First-principles data

According to PBEsol, Mo1 S4 Sn1 (No. 51) (remark: doubtful: the cell's symmetry or starting geometry may have kept it from a lower structure) has an average volume per atom of 19.3 Å³ per atom.